Simulation summary

Calculations on orthorhombic Sc5Si2Sb2 (Cmce, No. 64) with r2SCAN yield a states at the Fermi level of 0.72 per eV per atom.

Calculations on Y6AuS5 (C2/m) with r2SCAN yield a states at the Fermi level of 0.36 per eV per atom.

With r2SCAN, we obtain for La4Ir (I41/amd) a states at the Fermi level of 0.94 per eV per atom.

Calculations on trigonal Rh3Y2La (P-3m1, No. 164) with r2SCAN yield a states at the Fermi level of 0.53 per eV per atom.

Calculations on monoclinic TaSc2MgN4 (P2/m, No. 10) with r2SCAN yield a states at the Fermi level of 0.15 per eV per atom.

Calculations on Zr3Pd2Zn (P4mm) with r2SCAN yield a states at the Fermi level of 0.60 per eV per atom.

With r2SCAN, we obtain for Nb2V4Au3C3 (C2/c) a states at the Fermi level of 0.71 per eV per atom.

Calculations on Pd3Au4In (Immm) with r2SCAN yield a states at the Fermi level of 0.37 per eV per atom.